DFT results

PBEsol gives WRePt (P-6m2) a unit-cell volume of 90.06 Å³, a number of formula units Z of 2 and a volume per atom of 15.01 Å³.

PBEsol gives vacancy-ordered double perovskite ZrCs2Br6 (Fm-3m) a unit-cell volume (Z = 4) of 1258 Å³.

r²SCAN gives Sr4GeN4 (C2/c) a unit-cell volume of 654.8 Å³ and a number of formula units Z of 4.

SCAN predicts that beta-HgS (F-43m) has a unit-cell volume (Z = 4) of 205.7 Å³.

PET-MAD-S 1.6+D3(BJ) (machine-learned potential) gives orthorhombic ordered In0.75Ga0.25As0.25P0.25Sb0.5 (Amm2) a unit-cell volume of 462.6 Å³ and a number of atoms in the cell of 16.

r²SCAN gives Fe2PdNi5 (Pbam) a unit-cell volume (Z = 2) of 183.5 Å³ and a volume per atom of 11.47 Å³.

PBEsol gives ScAlN2 (Pmmn) a unit-cell volume (8 atoms) of 78.36 Å³.

r²SCAN predicts that monoclinic WHfBi2O8 (C2) has a unit-cell volume (24 atoms) of 462.0 Å³ and a volume per atom of 19.25 Å³.

r2SCAN+rVV10 gives LiHg2Cd8RuS12 (P1) a unit-cell volume (Z = 1) of 578.4 Å³.

PET-OMAD-S+D3(BJ) (machine-learned potential) gives monoclinic Cd5Se2Te3 (Cm) a unit-cell volume of 610.7 Å³, a number of formula units Z of 2 and a volume per atom of 30.53 Å³.

PET-OMAD-S (machine-learned potential) gives cubic HgBe3Te4 (P-43m) a unit-cell volume (8 atoms) of 199.8 Å³ and a volume per atom of 24.98 Å³.

r²SCAN predicts that Cu2AuGa8 (P4/mmm) has a unit-cell volume of 191.0 Å³ and a number of formula units Z of 1.

SCAN predicts that chalcopyrite AgAlS2 (I-42d) has a unit-cell volume (Z = 4) of 336.6 Å³.

r2SCAN+rVV10 gives orthorhombic NbI2Cl3 (Pmn21) a unit-cell volume of 419.6 Å³ and a number of atoms in the cell of 12.

rev-vdW-DF2 predicts that triclinic Pt2Ta2TiHfS12 (P1) (remark: doubtful: it relaxed to a cell whose proportions differ from the given one's by over 8%) has a unit-cell volume of 355.6 Å³, a number of formula units Z of 1 and a volume per atom of 19.76 Å³.

r2SCAN+rVV10 gives hexagonal GeH6C2P2O6 (P63) a unit-cell volume (Z = 2) of 379.1 Å³.

LAK predicts that La2NiCuGe2 (P-6m2) has a unit-cell volume of 136.1 Å³ and a number of formula units Z of 1.

SevenNet-0 (machine-learned potential) predicts that orthorhombic MoHfP2 (Imm2) has a unit-cell volume (Z = 2) of 129.2 Å³.

HSE06+D3(BJ) predicts that trigonal Bi3SbTe4I4 (P3m1) has a unit-cell volume of 421.8 Å³ and a number of atoms in the cell of 12.

BEEF-vdW predicts that Cr2Ir (Fd-3m) has a unit-cell volume (Z = 8) of 299.5 Å³ and a volume per atom of 12.48 Å³.

MACE-MPA-0 (machine-learned potential) predicts that tetragonal Co3Ni2Cu (P4/mmm) has a unit-cell volume (Z = 1) of 66.72 Å³.

LDA gives rhombohedral AlCoO3 (R-3) a unit-cell volume (hexagonal axes) of 247.9 Å³, a number of atoms in the cell of 30 and a volume per atom of 8.263 Å³.

r²SCAN predicts that chalcopyrite GaAgSe2 (I-42d) has a unit-cell volume of 397.9 Å³ and a number of atoms in the cell of 16.

rev-vdW-DF2 gives MoSTe (P3m1) a unit-cell volume (Z = 3) of 193.0 Å³.